## Sc3Ga5O12 (scandium gallium oxide) (Ia-3d)
DFT-HSE06 results
unit cell volume (160 atoms): 1706 Å³
volume per atom: 10.66 Å³

## columbium carbide (P-6m2)
HISS results
unit cell volume: 22.63 Å³
number of atoms in the cell: 2

## Sc4Co4Ge7 (scandium cobalt germanide) (I4/mmm)
DFT-PBE results
unit cell volume (60 atoms): 920.4 Å³

## GeSnC2 (P3m1)
rev-vdW-DF2 results
unit cell volume: 54.79 Å³
number of formula units Z: 1

## dinickel boride (Fddd)
DFT-r2SCAN results
unit cell volume: 409.9 Å³
number of atoms in the cell: 48

## V4Ru3Co (P4/mmm)
DFT-PBEsol results
unit cell volume (8 atoms): 101.8 Å³

## Sc8CuRuRh2 (I4/mmm)
DFT-HSE06 results
unit cell volume (Z = 2): 479.5 Å³

## Ca2RhN2 (I4/mmm)
DFT-r2SCAN results
unit cell volume: 158.0 Å³
number of formula units Z: 2
volume per atom: 15.80 Å³